According to DFT (r2SCAN), SrCuAg (I-4m2) has an E above hull of 64 meV atom⁻¹, an atomization energy per atom of 2.99 eV per atom, a DOS at E_F of 0.40 per eV per atom, a bare Sommerfeld coefficient of 2.82 mJ/(mol K²) and a mass per unit volume of 5.81 g/cm^3.

According to DFT (r2SCAN), CaIr2As2 (P4/nmm) has an E above hull of 70 meV atom⁻¹, an atomization energy per atom of 5.07 eV per atom, a DOS at E_F of 0.35 per eV per atom, a bare Sommerfeld coefficient of 4.10 mJ/(mol K²), a mass per unit volume of 10.6 g/cm^3 and a spin-orbit-corrected formation energy per atom of -0.646 eV per atom.

At the PBEsol+DMFT level, Ta2W3Mo2 (R-3m) (-2% equibiaxial strain in (0001)) shows an electronic specific heat coefficient of 6.153 mJ/(mol K²).

At the DFT (r2SCAN) level, FeNiRh4Ga2 (P4/mmm) shows an E above hull of 0.0 meV atom⁻¹, an atomization energy per atom of 5.08 eV per atom, a DOS at E_F of 0.64 per eV per atom, a bare Sommerfeld coefficient of 12.00 mJ/(mol K²) and a mass per unit volume of 10.48 g/cm^3.

According to DFT (r2SCAN), Mg2GaSn (P4/mmm) has an E above hull of 105 meV atom⁻¹, an atomization energy per atom of 2.48 eV per atom, a DOS at E_F of 0.35 per eV per atom, a bare Sommerfeld coefficient of 3.24 mJ/(mol K²), a mass per unit volume of 4.68 g/cm^3 and a spin-orbit-corrected formation energy per atom of -0.099 eV per atom.

According to DFT (r2SCAN), Hf4FeRu3 (Pmmm) has an E above hull of 22 meV atom⁻¹, an atomization energy per atom of 6.80 eV per atom, a DOS at E_F of 0.22 per eV per atom, a bare Sommerfeld coefficient of 4.16 mJ/(mol K²), a mass per unit volume of 13.46 g/cm^3 and a spin-orbit-corrected formation energy per atom of -0.685 eV per atom.

At the DFT (r2SCAN) level, Ti4ZnGaC2 (P-6m2) shows an E above hull of 39 meV atom⁻¹, an atomization energy per atom of 5.52 eV per atom, a DOS at E_F of 0.45 per eV per atom, a bare Sommerfeld coefficient of 8.56 mJ/(mol K²) and a mass per unit volume of 5.33 g/cm^3.

At the DFT-PBEsol level, rhombohedral BiAlO3 (R3c) shows a lowest optical phonon frequency at Γ (imaginary shown as negative) of 83.73 cm^-1, a coefficient of linear expansion at 300 K averaged over the three principal axes of 6.508 ppm/°C, a Grüneisen constant γ at 300 K of 0.931, a heat capacity C_p at 300 K of 96.50 J/(mol K) and a standard entropy at 298.15 K of 100.55 J/(mol K).

According to PBEsol+DMFT, V3Mn (Cmmm) has an electronic specific heat coefficient of 11.504 mJ/(mol K²).

According to PBEsol+DMFT, FeIr2Rh (I-4m2) (P = 2 GPa) has an electronic specific heat coefficient of 36.888 mJ/(mol K²).

According to PBEsol+DMFT, CuNi (Pmma) (constrained to the CuPt lattice) has an electronic specific heat coefficient of 20.96 mJ/(mol K²).

According to DFT (r2SCAN), K6Si2O7 (P21/c) has a S_vib(50 K) of 38 J/(mol K), a S_vib(100 K) of 125 J/(mol K), a S_vib(200 K) of 273 J/(mol K), a S_vib(298 K) of 382 J/(mol K), a S_vib(600 K) of 609 J/(mol K) and a S_vib(1000 K) of 790 J/(mol K).